Crystal & Space group & Method & Result \\
\hline
HfTiCu4In2 & P4/mmm & PET-OMat-S (machine-learned potential) & volume of the conventional unit cell 126.6 Å³; number of formula units Z 1 \\
CrSbO4 & I41md & PBE+U & volume of the conventional unit cell (24 atoms) 269.8 Å³; volume per atom 11.24 Å³ \\
PN$_{2}$F$_{5}$ & P1 & vdW-DF2 & volume of the conventional unit cell (8 atoms) 116.5 Å³; volume per atom 14.56 Å³ \\
CsGeBr$_{3}$ & P4/mmm & PBEsol+D3 & volume of the conventional unit cell (Z = 1) 164.4 Å³; volume per atom 32.88 Å³ \\